First-principles data

At the HSE06 hybrid DFT level, the point defect O_{As} in ordered CdSnAs0.5P1.5 (#5) (remark: further charges may be stable) shows a transition level above valence band (+1/-1) of 0.87 eV and a transition level below conduction band (+1/-1) of 0.10 eV.
At the r2SCAN + SOC level, AcSAt (#166) shows a r2SCAN gap with the coupling of 2.65 eV.
According to Meep, on r2SCAN, intermetallic Sc4Hf2Tc3Al3 (#164) has a wire-grid extinction ratio at 365 nm of 37.3 dB and a wire-grid transmittance at 365 nm of 65 %.
At the r2SCAN with HSE06 band edges level, MoN on Si(111) (remark: this method failed its lab check) shows an electron barrier of 0.04 eV and a hole barrier of 1.07 eV.
At the r2SCAN meta-GGA level, Y5Ge2O12 (#12) shows an elastic constant (C11) of 296 GPa, an elastic constant (C12) of 129 GPa, an elastic constant (C13) of 115 GPa, an elastic constant (C22) of 291 GPa, an elastic constant (C23) of 94.3 GPa and an elastic constant (C33) of 256 GPa.
At the r2SCAN shifted to the HSE06 gap level, the lithium gold gallium selenide LiAuGa2Se4 (#82) shows a refractive index at long wavelengths of 2.67, an electronic permittivity of 7.11, a refractive index at 589 nm of 3.01, a birefringence at long wavelengths of 0.049, a birefringence at 589 nm of 0.087 and an onset of direct absorption at 1 per μm of 1.80 eV.
According to Boltzmann equation in PET-MAD, on a structure that the potential relaxed and DFT didn't, the copper palladium oxide CuPd4O5 (#40) (temperature: 300) has a share of the lattice thermal conductivity that is tunnelling between modes at 300 K by the Boltzmann equation in a learned potential of 2.00 %, a share of the heat-carrying phonons' scattering that is by four-phonon collisions at 300 K by the Boltzmann equation in a learned potential of 8.0 %, a free path beyond which half of the heat is carried at 300 K by the Boltzmann equation in a learned potential of 91.0 nm, a lattice thermal conductivity along a at 300 K by the Boltzmann equation in a learned potential of 35.78 W/(m K), a lattice thermal conductivity along b at 300 K by the Boltzmann equation in a learned potential of 29.00 W/(m K) and a lattice thermal conductivity along c at 300 K by the Boltzmann equation in a learned potential of 34.94 W/(m K).
At the HSE06 hybrid DFT level, ordered AgAlTe0.5S1.5(001) surface (#5) (S-terminated, with Al beneath, from the bulk band edges) shows a surface ionization energy of 6.66 eV.
At the r2SCAN meta-GGA level, intermetallic Mg2Cu3In3 (#193) shows a permittivity at 633 nm (ε1) of -19 and a permittivity at 633 nm (ε2) of 27.
According to DFT (PBEsol), intermetallic InAu2SnBi (#12) has a volume of 24.6 Å³/atom.
According to r2SCAN+rVV10 and r2SCAN, MgCd2Te3 (Cc) (remark: signs depend on the cell's orientation) has a piezoelectric strain coefficient (d11) of 2.5 pC/N, a piezoelectric strain coefficient (d12) of -2.4 pC/N, a piezoelectric strain coefficient (d13) of -0.1 pC/N, a piezoelectric strain coefficient (d15) of 3.5 pC/N, a piezoelectric strain coefficient (d24) of 4.2 pC/N and a piezoelectric strain coefficient (d26) of -4.6 pC/N.
According to DFT (PBEsol), the vanadium tungsten germanide VWGe4 (#123) has a calculated band gap of 0.00 eV.
According to r2SCAN meta-GGA, the strontium yttrium nickel germanide SrYNi2Ge4 (#38) has a nearest neighbours (Ni–Ge) of 2.27 Å, a nearest neighbours (Y–Ge) of 3.11 Å and a nearest neighbours (Sr–Ge) of 3.16 Å.
According to r2SCAN meta-GGA, the dysprosium tungsten boride DyWB4 (#55) (300 K) has a cubic forces at classical thermal displacements percent of harmonic of 11, a four phonon percent of heat carrying phonons scattering of 2 and a tunnelling percent of conductivity of 1.
At the r2SCAN with HSE06 band edges level, interstitial O in Bi2Si3O9 (P63/m) (remark: further charges may be stable) shows a zero phonon line (electron capture at charge -1) of 2.40 eV, a relaxation energy (electron capture at charge -1) of 1.85 eV, a mean phonon energy (electron capture at charge -1) of 73 meV and a classical barrier to nonradiative capture (electron capture at charge -1) of 0.04 eV.
According to r2SCAN + SOC, InSe (C2/m) has a valence spin splitting of 0.00 meV, a valence spin splitting coefficient α of 0.00 eV Å, a conduction spin splitting of 0.00 meV and a conduction spin splitting coefficient α of 0.00 eV Å.
According to PET-MAD-S 1.6 (machine-learned potential), intermetallic Au2Al (#12) has a formation energy of -0.27 eV/atom. When Au2Al (γ) is measured, the formation enthalpy is -104.7 kJ/mol, or -0.3617 eV/atom.
At the r2SCAN meta-GGA level, CaMg9Au3 (C2/m) (remark: metallic, and in good metals electrons carry most of the heat) shows a bulk over shear modulus of 2.21, a longitudinal sound speed of 4.19 km/s, a transverse sound speed of 2.22 km/s, a mean sound speed of 2.48 km/s, a Debye temperature of 268 K and a minimum lattice thermal conductivity of 0.63 W/(m K).
At the r2SCAN+U level, V3Si2O8 (#7) shows a bulk modulus of 186 GPa.
According to HSE06 hybrid DFT, the praseodymium hafnium sulfide Pr2HfS5 (#62) (remark: 4f levels left out) has a calculated band gap of 1.79 eV.
At the r2SCAN+rVV10 level, Li2CuTaSe4 (P-42m) shows a field gradient Vzz (Se) of 8.58 ×10²¹ V/m² and a field gradient's asymmetry (Se) of 0.02.
At the r2SCAN+D3(BJ) level, C6H9N5Pd (#2) (under 2 GPa) (remark: doubtful) shows a hole mass (harmonic mean over directions) of 3.022 m_e.
At the r2SCAN meta-GGA level, the 121Sb Mössbauer spectrum of Na2Sb2(C2O4)F6 (#15) shows an isomer shift against InSb (Sb) of -6.45 mm/s, a quadrupole coupling (Sb) of 13.57 mm/s, a field gradient Vzz (Sb) of -31.0 ×10²¹ V/m² and a field gradient's asymmetry (Sb) of 0.14.
At the r2SCAN meta-GGA level, intermetallic Co2Pt3Ni2 (#160) (remark: doubtful: it includes the strain energy of another functional's geometry) shows a formation energy of 0.00 eV/atom.